First-principles data

* Na2PtO2 [Immm]: derived from AMSET without the carriers' screening of phonons (r2SCAN's bands fitted to HSE06's, with spin-orbit coupling), and from the phonons' Boltzmann equation (r2SCAN) ZT_max (p-type, T = 600 K, κph scaled from 300 K) 0.0339
* CdAlBiTe [R3m]: derived from AMSET without the carriers' screening of phonons (r2SCAN's bands fitted to HSE06's, with spin-orbit coupling), and from the phonons' Boltzmann equation (r2SCAN+rVV10) ZT_max (p-type, T = 600 K, κph scaled from 300 K) 0.219